Calculated properties

band alignment in G0W0 (on r²SCAN's bands) predicts that a trigonal InGaSe2(0001) slab (P3m1) (remark: from the mean of two faces 0.5 eV apart) has a surface ionisation energy by G0W0 of 5.64 eV and a surface electron affinity by G0W0 at the most stable face of 4.46 eV.
band alignment in G0W0 (on r²SCAN's bands) predicts that a monoclinic La2GaN3(010) slab (C2/c) (remark: about 1.5 eV more on a face of like energy) has a surface ionisation energy by G0W0 of 3.04 eV and a surface electron affinity by G0W0 of 0.37 eV.